Calculated properties

We ran HSE06 + spin-orbit coupling on Zr2FePtSb2 (I-42d) and found that its undoped conductivity over relaxation time (a, 900 K) is 0.0017 ×10¹⁸ per Ω m s and its undoped conductivity over relaxation time (c, 900 K) is 0.00068 ×10¹⁸ per Ω m s.

When BiAsS3 (Pnma) is calculated with r2SCAN + spin-orbit coupling (remark: The undoped crystal's own electrons and holes change the coefficient by 10 μV/K or more up to 10¹⁹ per cm³ at 900 K, and the second set's often at heavier doping and lower temperature too. Those values hang on the gap, and on giving electrons and holes the same relaxation time. r2SCAN usually makes a gap too narrow. HSE06 gives these bands a gap of 1.29 eV), the undoped conductivity over relaxation time (600 K) is 0.0015 ×10¹⁸ per Ω m s and the undoped conductivity over relaxation time (900 K) is 0.049 ×10¹⁸ per Ω m s.

When Mg2TiTa2N6 (C2/m) is calculated with HSE06 + spin-orbit coupling, the undoped conductivity over relaxation time (900 K) is 0.00028 ×10¹⁸ per Ω m s.

We ran r2SCAN + spin-orbit coupling on MgCuAs (P4/nmm) (remark: The undoped crystal's own electrons and holes change the coefficient by 10 μV/K or more up to 10¹⁹ per cm³ at 300 K, up to 10²⁰ at 600 K and up to 10²⁰ at 900 K, and the second set's often at heavier doping and lower temperature too. Those values hang on the gap, and on giving electrons and holes the same relaxation time. r2SCAN usually makes a gap too narrow. HSE06 gives these bands a gap of 0.16 eV) and found that its undoped conductivity over relaxation time (300 K) is 0.48 ×10¹⁸ per Ω m s, its undoped conductivity over relaxation time (600 K) is 3.2 ×10¹⁸ per Ω m s and its undoped conductivity over relaxation time (900 K) is 7.7 ×10¹⁸ per Ω m s.

When HoCuGe (P63/mmc) is calculated with r2SCAN + spin-orbit coupling (remark: The undoped crystal's own electrons and holes change the coefficient by 10 μV/K or more up to 10²¹ per cm³ at 300 K, up to 10²¹ at 600 K and up to 10²¹ at 900 K, and the second set's often at heavier doping and lower temperature too. Those values, of which some even have their sign reversed, hang on the overlap, and on giving electrons and holes the same relaxation time. r2SCAN can close a real gap. In the DFT code and without spin-orbit coupling, HSE06 gives these bands no gap), the undoped conductivity over relaxation time (300 K) is 160 ×10¹⁸ per Ω m s, the undoped conductivity over relaxation time (600 K) is 160 ×10¹⁸ per Ω m s and the undoped conductivity over relaxation time (900 K) is 160 ×10¹⁸ per Ω m s.

We ran HSE06 + spin-orbit coupling on Bi2MgS4 (C2/m) and found that its undoped conductivity over relaxation time (900 K) is 0.00014 ×10¹⁸ per Ω m s.

We ran r2SCAN + spin-orbit coupling on CaAl2Ge2 (P-3m1) (remark: The undoped crystal's own electrons and holes change the coefficient by 10 μV/K or more up to 10²⁰ per cm³ at 300 K, up to 10²⁰ at 600 K and up to 10²⁰ at 900 K, and the second set's often at heavier doping and lower temperature too. Those values, of which some even have their sign reversed, hang on the overlap, and on giving electrons and holes the same relaxation time. r2SCAN can close a real gap. HSE06 gives these bands no gap) and found that its undoped conductivity over relaxation time (a, 300 K) is 21 ×10¹⁸ per Ω m s, its undoped conductivity over relaxation time (a, 600 K) is 27 ×10¹⁸ per Ω m s, its undoped conductivity over relaxation time (a, 900 K) is 36 ×10¹⁸ per Ω m s, its undoped conductivity over relaxation time (c, 300 K) is 7.6 ×10¹⁸ per Ω m s, its undoped conductivity over relaxation time (c, 600 K) is 11 ×10¹⁸ per Ω m s and its undoped conductivity over relaxation time (c, 900 K) is 15 ×10¹⁸ per Ω m s.

When In2Te3 (Imm2) is calculated with r2SCAN + spin-orbit coupling (remark: The undoped crystal's own electrons and holes change the coefficient by 10 μV/K or more up to 10¹⁸ per cm³ at 600 K and up to 10¹⁹ at 900 K, and the second set's often at heavier doping and lower temperature too. Those values, of which some even have their sign reversed, hang on the gap, and on giving electrons and holes the same relaxation time. r2SCAN usually makes a gap too narrow. HSE06 gives these bands a gap of 0.86 eV), the undoped conductivity over relaxation time (a, 300 K) is 4.3e-05 ×10¹⁸ per Ω m s, the undoped conductivity over relaxation time (a, 600 K) is 0.028 ×10¹⁸ per Ω m s, the undoped conductivity over relaxation time (a, 900 K) is 0.35 ×10¹⁸ per Ω m s, the undoped conductivity over relaxation time (b, 300 K) is 2.1e-05 ×10¹⁸ per Ω m s, the undoped conductivity over relaxation time (b, 600 K) is 0.012 ×10¹⁸ per Ω m s and the undoped conductivity over relaxation time (b, 900 K) is 0.13 ×10¹⁸ per Ω m s.

We ran r2SCAN + spin-orbit coupling on WMoSe4 (Cmm2) (remark: The undoped crystal's own electrons and holes change the coefficient by 10 μV/K or more up to 10¹⁸ per cm³ at 900 K, and the second set's often at heavier doping and lower temperature too. Those values hang on the gap, and on giving electrons and holes the same relaxation time. r2SCAN usually makes a gap too narrow. HSE06 gives these bands a gap of 1.43 eV) and found that its undoped conductivity over relaxation time (600 K) is 0.00023 ×10¹⁸ per Ω m s and its undoped conductivity over relaxation time (900 K) is 0.014 ×10¹⁸ per Ω m s.

We ran r2SCAN + spin-orbit coupling on CuAlHfS4 (Imma) (remark: The undoped crystal's own electrons and holes change the coefficient by 10 μV/K or more up to 10¹⁹ per cm³ at 600 K and up to 10²⁰ at 900 K, and the second set's often at heavier doping and lower temperature too. Those values, of which some even have their sign reversed, hang on the gap, and on giving electrons and holes the same relaxation time. r2SCAN usually makes a gap too narrow. HSE06 gives these bands a gap of 1.08 eV) and found that its undoped conductivity over relaxation time (a, 300 K) is 0.0016 ×10¹⁸ per Ω m s, its undoped conductivity over relaxation time (a, 600 K) is 0.19 ×10¹⁸ per Ω m s, its undoped conductivity over relaxation time (a, 900 K) is 1.2 ×10¹⁸ per Ω m s, its undoped conductivity over relaxation time (b, 300 K) is 0.00072 ×10¹⁸ per Ω m s, its undoped conductivity over relaxation time (b, 600 K) is 0.094 ×10¹⁸ per Ω m s and its undoped conductivity over relaxation time (b, 900 K) is 0.64 ×10¹⁸ per Ω m s.

When BiCuP2Se6 (R-3) is calculated with r2SCAN + spin-orbit coupling (remark: The undoped crystal's own electrons and holes change the coefficient by 10 μV/K or more up to 10¹⁸ per cm³ at 900 K, and the second set's often at heavier doping and lower temperature too. Those values hang on the gap, and on giving electrons and holes the same relaxation time. r2SCAN usually makes a gap too narrow), the undoped conductivity over relaxation time (900 K) is 0.0052 ×10¹⁸ per Ω m s.

We ran r2SCAN + spin-orbit coupling on K3SbSe4 (R3c) and found that its undoped conductivity over relaxation time (a, 900 K) is 0.00011 ×10¹⁸ per Ω m s and its undoped conductivity over relaxation time (c, 900 K) is 0.00012 ×10¹⁸ per Ω m s.

We ran HSE06 + spin-orbit coupling on SrTe2 (I4/mcm) and found that its undoped conductivity over relaxation time (a, 600 K) is 0.0040 ×10¹⁸ per Ω m s, its undoped conductivity over relaxation time (a, 900 K) is 0.12 ×10¹⁸ per Ω m s, its undoped conductivity over relaxation time (c, 600 K) is 0.00058 ×10¹⁸ per Ω m s and its undoped conductivity over relaxation time (c, 900 K) is 0.015 ×10¹⁸ per Ω m s.

We ran r2SCAN + spin-orbit coupling on BaZrN2 (P4/nmm) and found that its undoped conductivity over relaxation time (900 K) is 0.0018 ×10¹⁸ per Ω m s.

When beta-V2O5 is calculated with r2SCAN + spin-orbit coupling, the undoped conductivity over relaxation time (best conducting, 900 K) is 0.00050 ×10¹⁸ per Ω m s, the undoped conductivity over relaxation time (second, 900 K) is 0.00018 ×10¹⁸ per Ω m s and the undoped conductivity over relaxation time (third, 900 K) is 2e-05 ×10¹⁸ per Ω m s.

When ScAgSn (P-62m) is calculated with HSE06 + spin-orbit coupling, the undoped conductivity over relaxation time (a, 300 K) is 37 ×10¹⁸ per Ω m s, the undoped conductivity over relaxation time (a, 600 K) is 36 ×10¹⁸ per Ω m s, the undoped conductivity over relaxation time (a, 900 K) is 38 ×10¹⁸ per Ω m s, the undoped conductivity over relaxation time (c, 300 K) is 82 ×10¹⁸ per Ω m s, the undoped conductivity over relaxation time (c, 600 K) is 85 ×10¹⁸ per Ω m s and the undoped conductivity over relaxation time (c, 900 K) is 90 ×10¹⁸ per Ω m s.